Calculations on orthorhombic AgSbS (Pmn2_1) with DFT-PBEsol yield a wavenumber of the lowest-lying optical phonon at the Brillouin zone centre (negative if imaginary) of 34.37 cm⁻¹. Calculations on NiRu2Al3 (P4/mmm) with DFT (r2SCAN) yield a R(450 nm) of 42 %, a R(550 nm) of 42 %, a R(633 nm) of 46 % and a R(650 nm) of 47 %. With DFT (r2SCAN), we obtain for monoclinic SnPbGeTe3 (Cm) a modulus of rigidity of 16 GPa and a Young's modulus of 40 GPa. Calculations on La2RuAu (Amm2) with DFT (r2SCAN) yield a formation energy per atom of -0.58 eV per atom. With r²SCAN, on the structure from HSE06, of the electrons alone, at long wavelengths, we obtain for orthorhombic ZrDy2S5 (Pnma) a refractive index from the r2SCAN meta-GGA of 2.882 and a r2SCAN birefringence of 0.073. Calculations on Cu substituting for Ca in Ca3UO6 (R-3) (1 in 12) with hybrid DFT (HSE06) yield a calculated electronic gap between occupied and empty levels of 3.472 eV, a total magnetization of the cell of 1 Bohr magnetons and a highest spin moment of any atom of 0.711 Bohr magnetons. Calculations on F on O's site in CaAl2SiO6 (Cc) (site 4a at 0.37 0.22 0.08, in the growth that favours it most) with r²SCAN with HSE06 band edges yield a defect formation energy of the +1 charge state for E_F at the valence band edge of -3.69 eV and a defect formation energy of the -1 charge state for E_F at the valence band edge of 7.40 eV. With DFT (r2SCAN), we obtain for monoclinic CrTe5 (P2/m) a formation energy per atom of -0.13 eV per atom. Calculations on Li-site Ho in ilmenite-type NbLiO3 with r²SCAN with HSE06 band edges (remark: further charges may be stable; 4f levels left out) yield a (2+/0) thermodynamic transition level above the valence band edge of 4.32 eV. With hybrid DFT (HSE06), we obtain for interstitial N in amorphous SrTiO3 (mean over sites) (remark: this method missed its lab check; a learned potential made the glass) a vertical trap level above the valence band edge for q = +1 → 0 of 4.13 eV, an E_C − E_t, vertical transition +1 → 0 of 0.71 eV, a vertical trap level above the valence band edge for q = 0 → +1 of 0.77 eV, an E_C − E_t, vertical transition 0 → +1 of 4.04 eV, a vertical trap level above the valence band edge for q = 0 → -1 of 4.53 eV and an E_C − E_t, vertical transition 0 → -1 of 0.31 eV. Calculations on tetragonal Mn2Rb3Cl7 (I4/mmm) with r²SCAN+U+rVV10 yield a net magnetic moment μ of 0.00 μ_B/atom. With r²SCAN+U, we obtain for trigonal Sn2MnBa3O9 (P-3m1) an rms vibrational amplitude of barium along a single axis at T = 298 K of 0.068 Å, an rms vibrational amplitude of manganese along a single axis at T = 298 K of 0.054 Å, an rms vibrational amplitude of tin along a single axis at T = 298 K of 0.050 Å and an rms vibrational amplitude of oxygen along a single axis at T = 298 K of 0.081 Å. Calculations on orthorhombic AlInSr2Te5 (Cmc2_1) with r²SCAN+rVV10 yield an electron occupation of the 5p subshell per tellurium atom of 4.8 and an occupied Te 5p band center relative to the valence band maximum of -1.82 eV. Calculations on Al on Zn's site in Cd4ZnSe5 (R3m) (in the growth that favours it most) with r²SCAN+rVV10 with HSE06 band edges yield a defect formation energy of the +1 charge state for E_F at the valence band edge of -1.22 eV and a defect formation energy of the 0 charge state for E_F at the valence band edge of 0.33 eV. Calculations on ZrAlSi (Cmcm) with DFT (r2SCAN) yield a C11 of 214 GPa, a C12 of 109 GPa, a C13 of 83.2 GPa, a C22 of 256 GPa, a C23 of 40.8 GPa and a C33 of 257 GPa. With DFT (r2SCAN), we obtain for orthorhombic ZnMgO2 (Pna2_1) a highest polar LO phonon frequency of 670 cm⁻¹. Calculations on Pb2CrO5 (C2/m) with DFT (r2SCAN) yield a constant-volume specific heat capacity at 298 K of 0.289 J g⁻¹ K⁻¹. With r²SCAN+rVV10, we obtain for Fm-3m Au(100) on P4/nmm CaHBr(001) (remark: this method failed a lab check: work of separation) an ideal work of separation (W_sep) of 0.386 J/m2. With r²SCAN+U+rVV10, we obtain for CsKMn2Cl6 (C2/c) a cell volume per atom of 31.9 Å3/atom. Calculations on a neutral Te interstitial in KCuTe (P63/mmc) (24-atom cell) with DFT (LDA) yield a calculated electronic gap between occupied and empty levels of 0.139 eV. Calculations on monoclinic Zn3Ta4Sc2C3 (C2/c) with DFT (r2SCAN) yield a product of resistivity and electron mean free path along the least favourable axis of 31.9 ×10⁻¹⁶ Ω m². With DFT (r2SCAN), we obtain for cubic NpPa3Rb4O12 (Im-3m) a formation energy per atom of -3.25 eV per atom. Calculations on tetragonal Ru2MgP2 (I4/mmm) with DFT (r2SCAN) yield a mean Bader effective charge Q_B of Mg of 1.65 e, a mean Bader effective charge Q_B of Ru of -0.43 e and a mean Bader effective charge Q_B of P of -0.40 e. With DFT (r2SCAN), we obtain for half-Heusler BiPdY (remark: without LO-TO splitting) a maximum zone-center phonon frequency (no LO-TO splitting) of 158 cm⁻¹. Calculations on conduction electrons in tetragonal Ag2BaSiSe4 (I-42m) with r²SCAN + spin-orbit coupling (remark: The undoped crystal's own electrons and holes change the coefficient by 10 μV/K or more up to 10¹⁸ per cm³ at 900 K, and the second set's often at heavier doping and lower temperature too. Those values hang on the gap, and on giving electrons and holes the same relaxation time. r2SCAN usually makes a gap too narrow. HSE06 gives these bands a gap of 1.21 eV) yield a Seebeck coefficient S at T = 900 K and doping concentration 1e+18 cm⁻³ of -400 μV K⁻¹, a Seebeck coefficient S at T = 900 K and doping concentration 1e+19 cm⁻³ of -238 μV K⁻¹ and a Seebeck coefficient S at T = 900 K and doping concentration 1e+20 cm⁻³ of -90 μV K⁻¹. Calculations on ZrTa(PO4)3 (R3c) with DFT (r2SCAN) (remark: signs depend on the cell's orientation) yield an electronic contribution to the electro-optic coefficient r33 of 0.49 pm/V, an electronic contribution to the electro-optic coefficient r22 of -0.23 pm/V, an electronic contribution to the electro-optic coefficient r13 of -0.11 pm/V and an electronic contribution to the electro-optic coefficient r51 of -0.11 pm/V. With DFT (r2SCAN), we obtain for monoclinic Ga3Pd9Ca2 (C2/c) a product of resistivity and electron mean free path along the least favourable axis of 23.6 ×10⁻¹⁶ Ω m². With DFT (r2SCAN), we obtain for rhombohedral HoNaS2 (R-3m) a hole eff. mass (ab plane) of 0.74 m_e and a c-axis hole mass m_h,c of 3.0 m_e. Calculations on orthorhombic RuBr3Cl (Cmcm) with r²SCAN+rVV10 yield an average electron effective mass of 5.00 m_e. With r²SCAN+rVV10, we obtain for monoclinic Bi3O4F (C2/m) an electron occupation of the 6s subshell per bismuth atom of 1.7, an occupied Bi 6s band center relative to the valence band maximum of -8.22 eV, an electron occupation of the 6p subshell per bismuth atom of 1.4, an occupied Bi 6p band center relative to the valence band maximum of -3.46 eV, an electron occupation of the 2p subshell per oxygen atom of 5.0 and an occupied O 2p band center relative to the valence band maximum of -2.34 eV. Calculations on monoclinic MoCeO4Br (Pc) with hybrid DFT (HSE06) yield a calculated energy band gap of 2.69 eV. With DFT-PBEsol, we obtain for trigonal Sc2C (P-3m1) (-0.75% biaxial strain parallel to (0001)) a N(E) within ~0.2 eV of E_F of 0.878 states/eV per atom, an avg. Fermi velocity v_F of 2.143 10⁵ m/s, a strain energy per atom of 1.788 meV/atom and an average in-plane stress (tensile positive) of -1.917 GPa.